compound; space group; theory; result
Pd2CuIn intermetallic; P3m1, No. 156; PET-MAD-S 1.6 (machine-learned potential); "cell volume 194.3 Å³; number of atoms in the cell 12"
TiSBr; Pmmn, No. 59; r2SCAN+rVV10; "cell volume (6 atoms) 130.6 Å³; volume per atom 21.76 Å³"
sodium strontium tantalum oxide Na3SrTa4O12; Im-3, No. 204; r2SCAN; "cell volume 483.2 Å³; number of formula units Z 2"
zirconium tin oxide ZrSn2O6; P-31m, No. 162; r2SCAN; cell volume (Z = 1) 110.1 Å³